## Ag2HgSiTeS3 (Cm), p-type conduction
r²SCAN + spin-orbit coupling results
remark: The undoped crystal's own electrons and holes change the coefficient by 10 μV/K or more up to 10¹⁸ per cm³ at 600 K and up to 10¹⁹ at 900 K, and the second set's often at heavier doping and lower temperature too. Those values, of which some even have their sign reversed, hang on the gap, and on giving electrons and holes the same relaxation time. r2SCAN usually makes a gap too narrow. HSE06 gives these bands a gap of 1.09 eV
thermoelectric power at 900 K and a carrier density of 1e+18 cm⁻³: -108 uV/K
thermoelectric power at 900 K and a carrier density of 1e+19 cm⁻³: 376 uV/K
thermoelectric power at 900 K and a carrier density of 1e+20 cm⁻³: 301 uV/K
thermoelectric power at 900 K and a carrier density of 1e+21 cm⁻³: 120 uV/K

## W3MoS8 (P-6m2), free carriers (electrons)
r²SCAN + spin-orbit coupling results
remark: The undoped crystal's own electrons and holes change the coefficient by 10 μV/K or more up to 10¹⁸ per cm³ at 900 K, and the second set's often at heavier doping and lower temperature too. Those values hang on the gap, and on giving electrons and holes the same relaxation time. r2SCAN usually makes a gap too narrow
thermoelectric power at 900 K and a carrier density of 1e+18 cm⁻³: -547 uV/K
thermoelectric power at 900 K and a carrier density of 1e+19 cm⁻³: -504 uV/K
thermoelectric power at 900 K and a carrier density of 1e+20 cm⁻³: -314 uV/K
thermoelectric power at 900 K and a carrier density of 1e+21 cm⁻³: -147 uV/K

## thulium vanadate (I41/amd), free carriers (electrons)
r²SCAN + spin-orbit coupling results
thermoelectric power at 900 K and a carrier density of 1e+18 cm⁻³: -664 uV/K
thermoelectric power at 900 K and a carrier density of 1e+19 cm⁻³: -466 uV/K
thermoelectric power at 900 K and a carrier density of 1e+20 cm⁻³: -271 uV/K
thermoelectric power at 900 K and a carrier density of 1e+21 cm⁻³: -105 uV/K

## olivine-type Mg2GeS4, free carriers (electrons)
HSE06 + spin-orbit coupling results
thermoelectric power at 900 K and a carrier density of 1e+18 cm⁻³: -647 uV/K
thermoelectric power at 900 K and a carrier density of 1e+19 cm⁻³: -450 uV/K
thermoelectric power at 900 K and a carrier density of 1e+20 cm⁻³: -256 uV/K
thermoelectric power at 900 K and a carrier density of 1e+21 cm⁻³: -88 uV/K

## K2BaMo2O8 (R-3m), holes
r²SCAN + spin-orbit coupling results
remark: The holes are so heavy that they may hop rather than move in bands, which the calculation assumes
thermoelectric power at 900 K and a carrier density of 1e+18 cm⁻³: 868 uV/K
thermoelectric power at 900 K and a carrier density of 1e+19 cm⁻³: 670 uV/K
thermoelectric power at 900 K and a carrier density of 1e+20 cm⁻³: 472 uV/K
thermoelectric power at 900 K and a carrier density of 1e+21 cm⁻³: 276 uV/K

## C4H10CuIN2 (C2/m), p-type conduction
r²SCAN + spin-orbit coupling results
thermoelectric power at 900 K and a carrier density of 1e+18 cm⁻³: 735 uV/K
thermoelectric power at 900 K and a carrier density of 1e+19 cm⁻³: 536 uV/K
thermoelectric power at 900 K and a carrier density of 1e+20 cm⁻³: 337 uV/K
thermoelectric power at 900 K and a carrier density of 1e+21 cm⁻³: 129 uV/K

## Ag2BeSiTe4 (I-4), free carriers (electrons)
HSE06 + spin-orbit coupling results
thermoelectric power at 900 K and a carrier density of 1e+18 cm⁻³: -603 uV/K
thermoelectric power at 900 K and a carrier density of 1e+19 cm⁻³: -406 uV/K
thermoelectric power at 900 K and a carrier density of 1e+20 cm⁻³: -224 uV/K
thermoelectric power at 900 K and a carrier density of 1e+21 cm⁻³: -96 uV/K

## HgZn2S3 (Fdd2), free carriers (electrons)
HSE06 + spin-orbit coupling results
thermoelectric power at 900 K and a carrier density of 1e+18 cm⁻³: -417 uV/K
thermoelectric power at 900 K and a carrier density of 1e+19 cm⁻³: -227 uV/K
thermoelectric power at 900 K and a carrier density of 1e+20 cm⁻³: -82 uV/K

## Bi4GeTe6S (P-3m1), free carriers (electrons)
HSE06 + spin-orbit coupling results
thermoelectric power at 900 K and a carrier density of 1e+19 cm⁻³: -80 uV/K
thermoelectric power at 900 K and a carrier density of 1e+20 cm⁻³: -120 uV/K

## orthorhombic palladium disulfide (Pbca), p-type conduction
HSE06 + spin-orbit coupling results
thermoelectric power at 900 K and a carrier density of 1e+18 cm⁻³: 272 uV/K
thermoelectric power at 900 K and a carrier density of 1e+19 cm⁻³: 423 uV/K
thermoelectric power at 900 K and a carrier density of 1e+20 cm⁻³: 239 uV/K
thermoelectric power at 900 K and a carrier density of 1e+21 cm⁻³: 76 uV/K

## Ba3Si6O12N2 (P-3), p-type conduction
HSE06 + spin-orbit coupling results
thermoelectric power at 900 K and a carrier density of 1e+18 cm⁻³: 786 uV/K
thermoelectric power at 900 K and a carrier density of 1e+19 cm⁻³: 588 uV/K
thermoelectric power at 900 K and a carrier density of 1e+20 cm⁻³: 389 uV/K
thermoelectric power at 900 K and a carrier density of 1e+21 cm⁻³: 189 uV/K

## SrCaS2 (R-3m), free carriers (electrons)
r²SCAN + spin-orbit coupling results
thermoelectric power at 900 K and a carrier density of 1e+18 cm⁻³: -642 uV/K
thermoelectric power at 900 K and a carrier density of 1e+19 cm⁻³: -445 uV/K
thermoelectric power at 900 K and a carrier density of 1e+20 cm⁻³: -251 uV/K
thermoelectric power at 900 K and a carrier density of 1e+21 cm⁻³: -92 uV/K

## Ba3Mg2Cu2Sb4 (P-3m1), p-type conduction
HSE06 + spin-orbit coupling results
thermoelectric power at 900 K and a carrier density of 1e+18 cm⁻³: 161 uV/K
thermoelectric power at 900 K and a carrier density of 1e+19 cm⁻³: 244 uV/K
thermoelectric power at 900 K and a carrier density of 1e+20 cm⁻³: 122 uV/K

## Zr2SbP (P63/mmc), p-type conduction
HSE06 + spin-orbit coupling results
thermoelectric power at 900 K and a carrier density of 1e+18 cm⁻³: -22 uV/K
thermoelectric power at 900 K and a carrier density of 1e+19 cm⁻³: -22 uV/K
thermoelectric power at 900 K and a carrier density of 1e+20 cm⁻³: -19 uV/K
thermoelectric power at 900 K and a carrier density of 1e+21 cm⁻³: 15 uV/K

## BaCa(O2)2 (P-1), free carriers (electrons)
r²SCAN + spin-orbit coupling results
thermoelectric power at 900 K and a carrier density of 1e+18 cm⁻³: -643 uV/K
thermoelectric power at 900 K and a carrier density of 1e+19 cm⁻³: -445 uV/K
thermoelectric power at 900 K and a carrier density of 1e+20 cm⁻³: -254 uV/K
thermoelectric power at 900 K and a carrier density of 1e+21 cm⁻³: -99 uV/K

## CuSnAsS4 (Imma), p-type conduction
HSE06 + spin-orbit coupling results
thermoelectric power at 900 K and a carrier density of 1e+18 cm⁻³: -58 uV/K
thermoelectric power at 900 K and a carrier density of 1e+19 cm⁻³: 432 uV/K
thermoelectric power at 900 K and a carrier density of 1e+20 cm⁻³: 346 uV/K
thermoelectric power at 900 K and a carrier density of 1e+21 cm⁻³: 157 uV/K

## BaSr3Bi4O12 (P1), free carriers (electrons)
HSE06 + spin-orbit coupling results
thermoelectric power at 900 K and a carrier density of 1e+18 cm⁻³: -508 uV/K
thermoelectric power at 900 K and a carrier density of 1e+19 cm⁻³: -359 uV/K
thermoelectric power at 900 K and a carrier density of 1e+20 cm⁻³: -194 uV/K
thermoelectric power at 900 K and a carrier density of 1e+21 cm⁻³: -85 uV/K

## TlPrTe2 (R-3m), free carriers (electrons)
HSE06 results
thermoelectric power at 900 K and a carrier density of 1e+18 cm⁻³: -628 uV/K
thermoelectric power at 900 K and a carrier density of 1e+19 cm⁻³: -510 uV/K
thermoelectric power at 900 K and a carrier density of 1e+20 cm⁻³: -314 uV/K
thermoelectric power at 900 K and a carrier density of 1e+21 cm⁻³: -130 uV/K

## In3AsSe3 (Cm), p-type conduction
HSE06 + spin-orbit coupling results
thermoelectric power at 900 K and a carrier density of 1e+18 cm⁻³: 513 uV/K
thermoelectric power at 900 K and a carrier density of 1e+19 cm⁻³: 475 uV/K
thermoelectric power at 900 K and a carrier density of 1e+20 cm⁻³: 278 uV/K
thermoelectric power at 900 K and a carrier density of 1e+21 cm⁻³: 81 uV/K

## CdAl4As4Se (R3m), free carriers (electrons)
r²SCAN + spin-orbit coupling results
thermoelectric power at 900 K and a carrier density of 1e+18 cm⁻³: -622 uV/K
thermoelectric power at 900 K and a carrier density of 1e+19 cm⁻³: -425 uV/K
thermoelectric power at 900 K and a carrier density of 1e+20 cm⁻³: -233 uV/K
thermoelectric power at 900 K and a carrier density of 1e+21 cm⁻³: -84 uV/K

## half-Heusler ThRhSb, free carriers (electrons)
HSE06 + spin-orbit coupling results
thermoelectric power at 900 K and a carrier density of 1e+18 cm⁻³: -673 uV/K
thermoelectric power at 900 K and a carrier density of 1e+19 cm⁻³: -497 uV/K
thermoelectric power at 900 K and a carrier density of 1e+20 cm⁻³: -303 uV/K
thermoelectric power at 900 K and a carrier density of 1e+21 cm⁻³: -136 uV/K

## lutetium scandate (P63/mmc), free carriers (electrons)
r²SCAN + spin-orbit coupling results
thermoelectric power at 900 K and a carrier density of 1e+18 cm⁻³: -726 uV/K
thermoelectric power at 900 K and a carrier density of 1e+19 cm⁻³: -528 uV/K
thermoelectric power at 900 K and a carrier density of 1e+20 cm⁻³: -329 uV/K
thermoelectric power at 900 K and a carrier density of 1e+21 cm⁻³: -134 uV/K

## Zn2TiF8 (C2/m), free carriers (electrons)
r²SCAN + spin-orbit coupling results
remark: The electrons are so heavy that they may hop rather than move in bands, which the calculation assumes
thermoelectric power at 900 K and a carrier density of 1e+18 cm⁻³: -844 uV/K
thermoelectric power at 900 K and a carrier density of 1e+19 cm⁻³: -645 uV/K
thermoelectric power at 900 K and a carrier density of 1e+20 cm⁻³: -447 uV/K
thermoelectric power at 900 K and a carrier density of 1e+21 cm⁻³: -248 uV/K

## Sr4Al6MoO16 (I-4m2), p-type conduction
r²SCAN + spin-orbit coupling results
thermoelectric power at 900 K and a carrier density of 1e+18 cm⁻³: 712 uV/K
thermoelectric power at 900 K and a carrier density of 1e+19 cm⁻³: 514 uV/K
thermoelectric power at 900 K and a carrier density of 1e+20 cm⁻³: 317 uV/K
thermoelectric power at 900 K and a carrier density of 1e+21 cm⁻³: 131 uV/K

## HgSnSe (P3m1), electrons
r²SCAN + spin-orbit coupling results
remark: The undoped crystal's own electrons and holes change the coefficient by 10 μV/K or more up to 10²⁰ per cm³ at 300 K, up to 10²¹ at 600 K and up to 10²¹ at 900 K, and the second set's often at heavier doping and lower temperature too. Those values hang on the overlap, and on giving electrons and holes the same relaxation time. r2SCAN can close a real gap. HSE06 gives these bands no gap
thermoelectric power at 900 K and a carrier density of 1e+18 cm⁻³: -33 uV/K
thermoelectric power at 900 K and a carrier density of 1e+19 cm⁻³: -34 uV/K
thermoelectric power at 900 K and a carrier density of 1e+20 cm⁻³: -42 uV/K
thermoelectric power at 900 K and a carrier density of 1e+21 cm⁻³: -75 uV/K

## BaSrGaGeN (P21/m), free carriers (electrons)
HSE06 + spin-orbit coupling results
thermoelectric power at 900 K and a carrier density of 1e+18 cm⁻³: 102 uV/K
thermoelectric power at 900 K and a carrier density of 1e+19 cm⁻³: -33 uV/K
thermoelectric power at 900 K and a carrier density of 1e+20 cm⁻³: -221 uV/K
thermoelectric power at 900 K and a carrier density of 1e+21 cm⁻³: -79 uV/K

## CdZn3Te4 (P-43m), p-type conduction
HSE06 + spin-orbit coupling results
thermoelectric power at 900 K and a carrier density of 1e+18 cm⁻³: 613 uV/K
thermoelectric power at 900 K and a carrier density of 1e+19 cm⁻³: 416 uV/K
thermoelectric power at 900 K and a carrier density of 1e+20 cm⁻³: 226 uV/K
thermoelectric power at 900 K and a carrier density of 1e+21 cm⁻³: 87 uV/K

## Ga4SbAs3 (P-43m), p-type conduction
HSE06 + spin-orbit coupling results
thermoelectric power at 900 K and a carrier density of 1e+18 cm⁻³: 468 uV/K
thermoelectric power at 900 K and a carrier density of 1e+19 cm⁻³: 389 uV/K
thermoelectric power at 900 K and a carrier density of 1e+20 cm⁻³: 209 uV/K
thermoelectric power at 900 K and a carrier density of 1e+21 cm⁻³: 88 uV/K

## sodium orthoborate (P21/c), p-type conduction
HSE06 + spin-orbit coupling results
remark: The holes are so heavy that they may hop rather than move in bands, which the calculation assumes
thermoelectric power at 900 K and a carrier density of 1e+18 cm⁻³: 857 uV/K
thermoelectric power at 900 K and a carrier density of 1e+19 cm⁻³: 658 uV/K
thermoelectric power at 900 K and a carrier density of 1e+20 cm⁻³: 460 uV/K
thermoelectric power at 900 K and a carrier density of 1e+21 cm⁻³: 260 uV/K

## LN-type zinc metatitanate, p-type conduction
r²SCAN + spin-orbit coupling results
thermoelectric power at 900 K and a carrier density of 1e+18 cm⁻³: 863 uV/K
thermoelectric power at 900 K and a carrier density of 1e+19 cm⁻³: 665 uV/K
thermoelectric power at 900 K and a carrier density of 1e+20 cm⁻³: 467 uV/K
thermoelectric power at 900 K and a carrier density of 1e+21 cm⁻³: 274 uV/K

## NbRhSi (Pnma), p-type conduction
r²SCAN + spin-orbit coupling results
remark: The undoped crystal's own electrons and holes change the coefficient by 10 μV/K or more up to 10²¹ per cm³ at 300 K, up to 10²¹ at 600 K and up to 10²¹ at 900 K, and the second set's often at heavier doping and lower temperature too. Those values hang on the overlap, and on giving electrons and holes the same relaxation time. HSE06 gives these bands no gap
thermoelectric power at 900 K and a carrier density of 1e+18 cm⁻³: 6 uV/K
thermoelectric power at 900 K and a carrier density of 1e+19 cm⁻³: 6 uV/K
thermoelectric power at 900 K and a carrier density of 1e+20 cm⁻³: 7 uV/K
thermoelectric power at 900 K and a carrier density of 1e+21 cm⁻³: 19 uV/K

## Li3Zn2SbO6 (C2/m), holes
r²SCAN + spin-orbit coupling results
thermoelectric power at 900 K and a carrier density of 1e+18 cm⁻³: 888 uV/K
thermoelectric power at 900 K and a carrier density of 1e+19 cm⁻³: 690 uV/K
thermoelectric power at 900 K and a carrier density of 1e+20 cm⁻³: 492 uV/K
thermoelectric power at 900 K and a carrier density of 1e+21 cm⁻³: 296 uV/K